First-principles data

r2SCAN with HSE06 band edges gives a Ti atom occupying a Nb lattice site in corundum-type Mg<sub>4</sub>Nb<sub>2</sub>O<sub>9</sub> (remark: further charges may be stable) a ZPL energy for electron capture by the 0 charge state of 4.17 eV, a Franck–Condon relaxation energy on electron trapping by the 0 charge state of 1.03 eV, an avg. phonon energy (e⁻ capture at q = 0) of 68 meV, a lower bound to the Huang-Rhys S factor for electron capture at a centre in charge state 0 of 15.1, a classical barrier for nonradiative electron capture in the 0 charge state of 2.39 eV and a PL peak position for radiative electron capture by the 0 charge state of 3.14 eV.
r2SCAN with HSE06 band edges gives a Cr atom occupying a Ge lattice site in zinc-blende Ge<sub>0.5</sub>Si<sub>0.5</sub> an E<sub>ZPL</sub> (hole capture, initial charge -1) of 0.68 eV, a Franck–Condon relaxation energy on hole trapping by the -1 charge state of 0.18 eV, an average vibrational quantum for hole capture by a center of charge -1 of 26 meV, a lower bound on the Huang–Rhys factor S for hole capture in charge state -1 of 6.9, a classical barrier for nonradiative hole capture in charge state -1 of 0.35 eV and a luminescence band maximum for radiative capture of a hole by the defect with charge -1 of 0.50 eV.